Au2 Cu4 Sr3 (C2/m) | DFT-r2SCAN | colour parameter L*: 75 | CIELAB a*: 3 | CIELAB yellow-blue coordinate b*: 0.00 | C*_ab: 3